Simulation summary

According to r2SCAN+rVV10, a film of tungsten(110) on scheelite-type calcium tungstate (001) (remark: this method failed a lab check: a work of adhesion's change between two substrates) has a work of separation of 1.53 J/m², a work of adhesion (at most twice the metal's surface energy) of 1.53 J/m² and a contact angle of 128 degrees. At the r2SCAN+rVV10 level, yttrium nitride (100)/titanium dioxide (100) [P4_2/mnm] shows a work of separation of 0.75 J/m², a shortest distance across of 2.36 Å and an interface dipole of -1.96 eV.